When BaCaGa2 (Pnma) is calculated with r²SCAN, the formation energy is -0.5 eV/atom.
When GaCrTeO6 (P4_2nm) is calculated with r²SCAN+U, the quadrupole coupling size (Cr) is 4.40 MHz, the highest NQR line (Cr) is 2.22 MHz, the field gradient Vzz (Te) is -3.43 ×10²¹ V/m² and the field gradient's asymmetry (Te) is 0.65.
We ran r²SCAN+U on MoP4O12 (P-1) and found that its largest spin moment within a sphere is 1.12 μB.
We ran r²SCAN on a neutral Pd vacancy in MnPd12Ag3 (P4/mmm) (site 1d at 0.5 0.5 0.5, Pd-rich) and found that its unrelaxed formation energy is 1.21 eV and its change of net moment is -0.8 μB.
When a Mg atom occupying a Dy lattice site (Mg(Dy)) in Cs3Tb2DyS6 (C2/m) is calculated with r²SCAN+rVV10 with HSE06 band edges (remark: further charges may be stable), the emission width at 300 K (electron capture at charge 0) is 0.50 eV.
When Ca5Sn2 (Ibam) is calculated with r²SCAN, the mean Bader basin volume (Ca) is 19.9 Å³ and the mean Bader basin volume (Sn) is 62.7 Å³.
We ran r²SCAN on Mg4NiSn (Immm) and found that its permittivity at 633 nm (ε1) is -11 and its permittivity at 633 nm (ε2) is 35.
We ran r²SCAN+rVV10 with HSE06 band edges on SiO2 (001) [P4_12_12]/TeO2 (100) and found that its valence offset (film less substrate) is -2.12 eV and its conduction offset (film less substrate) is 1.31 eV.
We ran r²SCAN+SOC on K2SeI4 (I4/mmm) (sheared by +2.25% between the [001] and [110] axes) and found that its calculated band gap is 1.6 eV.
When interstitial F in amorphous Sc2O3 (mean over sites) is calculated with HSE06 (remark: this method failed its lab check; a learned potential made the glass), the transition level above valence band (0/-1) is 0.96 eV and the transition level below conduction band (0/-1) is 4.53 eV.
When C12H12I2N2Zn (C2/c) is calculated with HSE06, the calculated band gap is 3.3 eV.
When CsKAu2Te2 (P-3m1) is calculated with HSE06, the calculated least direct gap is 0.07 eV and the calculated band gap with spin-orbit coupling is 0.00 eV.
We ran r²SCAN on CsK2MgF5 (Immm) and found that its mean Bader basin volume (Cs) is 33.1 Å³, its mean Bader basin volume (K) is 19.1 Å³, its mean Bader basin volume (Mg) is 4.5 Å³ and its mean Bader basin volume (F) is 15.6 Å³.
When KGaF3 (P-1) is calculated with r²SCAN (remark: doubtful), the hole mass (harmonic mean over directions) is 4.515 m_e.
When In substituting for Co in Heusler MnCo2Si (Fm-3m) (25% In) is calculated with PBEsol, the density of states within about 0.4 eV of the Fermi level is 0.761 states/eV per atom, the spin polarisation near the Fermi level is -1.51 %, the net spin moment of the cell is 7.398 μB and the largest spin moment on one atom is 2.957 μB.
We ran r²SCAN+rVV10 on Cs2HfI5Cl (I4mm) and found that its band centre from the valence band top (filled shells, Cl 3p) is -3.03 eV.
When free holes in Sc2GeTe4 (C2/m) is calculated with r²SCAN + spin-orbit coupling (remark: The undoped crystal's own electrons and holes change the coefficient by 10 μV/K or more up to 10¹⁹ per cm³ at 600 K and up to 10²⁰ at 900 K, and the second set's often at heavier doping and lower temperature too. Those values, of which some even have their sign reversed, hang on the gap, and on giving electrons and holes the same relaxation time. r2SCAN usually makes a gap too narrow. HSE06 gives these bands a gap of 0.66 eV), the Seebeck coefficient at 600 K (doping 1e+18 per cm³) is -17 μV/K, the Seebeck coefficient at 600 K (doping 1e+19 per cm³) is 316 μV/K, the Seebeck coefficient at 600 K (doping 1e+20 per cm³) is 201 μV/K and the Seebeck coefficient at 600 K (doping 1e+21 per cm³) is 79 μV/K.
We ran HSE06 on HgBeZn2S2Se2 (P2) (+4.5% shear strain between [001] and [010]) and found that its lowest optical phonon at the zone centre (negative if imaginary) is 50.05 cm⁻¹.
We ran HSE06 on Li2CuF4 (P4_122) and found that its sizes of the largest moments within atomic spheres (Cu) is 0.82 μB.
When TiRe (100) deposited on BaMg2As2 (10-11), fit 2 is calculated with r²SCAN+rVV10, the shortest distance across is 2.63 Å and the interface dipole is 1.90 eV.
When Zr2VB4 (Immm) (+1.2% biaxial strain in the (001) plane) is calculated with PET-OMAD-S (machine-learned potential), the volume is 11 Å³/atom.
When the CoGa3/GaAs (100) contact is calculated with r²SCAN with HSE06 band edges (remark: this method failed its lab check), the electron barrier is 0.49 eV and the hole barrier is 0.74 eV.
We ran r²SCAN+rVV10 on Ta4SeS (P4mm) and found that its colour CIELAB (L*) is 75, its colour CIELAB (a*) is 5, its colour CIELAB (b*) is 5 and its colour CIELAB (C*) is 7.
When a Li atom occupying a Mg lattice site (Li(Mg)) in Mg2SnGeN4 (Pmn2_1) is calculated with HSE06 (remark: further charges may be stable), the transition level above valence band (0/-1) is 0.89 eV and the transition level below conduction band (0/-1) is 1.84 eV.